Calculated properties

tetragonal AuInS2 [P4_2/m, no. 84] | PBEsol (remark: doubtful: it relaxed to a cell whose proportions differ from the given one's by over 8%) | CBM effective mass: 0.90 m_0
monoclinic Cs2SrPaSe4 [P2/m, no. 10] | r²SCAN+rVV10 | CBM effective mass: 3.70 m_0
A-type Y2O3, ε_[11-20] = -3%, uniaxial | LDA | CBM effective mass: 0.80 m_0
monoclinic YAsO4 [P2_1/c, no. 14] | PBEsol | CBM effective mass: 0.47 m_0
vacancy-ordered double perovskite Cs2TeBr6 [Fm-3m, no. 225] | PBEsol+SOC | CBM effective mass: 0.47 m_0
orthorhombic PbZrO3 [Pbam, no. 55], +2% isotropic strain within the (001) plane | r²SCAN+rVV10 | CBM effective mass: 0.38 m_0
monoclinic AgIrF5 [C2/c, no. 15] | r2SCAN | CBM effective mass: 9.80 m_0
monoclinic C9H7BrCl3N3 [P2_1, no. 4] | r²SCAN+rVV10 | CBM effective mass: 2.60 m_0
tetragonal GaAlTeO6 [P4_2nm, no. 102] | r2SCAN | CBM effective mass: 0.36 m_0
Li2GaH5 [I41/amd] | r2SCAN | CBM effective mass: 0.62 m_0
K5NpO5 [C2] | r2SCAN | CBM effective mass: 1.10 m_0
tetragonal ScGe2TaO8 [I-4m2, no. 119] | r2SCAN | CBM effective mass: 1.48 m_0
orthorhombic RhO(OH) [Pmn2_1, no. 31] | r2SCAN | CBM effective mass: 1.80 m_0
monoclinic Ag2MgSiSe3S [Cm, no. 8] | r2SCAN | CBM effective mass: 0.20 m_0
monoclinic Sn2H2Cl4 [P2_1/c, no. 14] | rVV10 | CBM effective mass: 1.38 m_0
CsLiRe2O8 [P-3m1] | r2SCAN | CBM effective mass: 7.90 m_0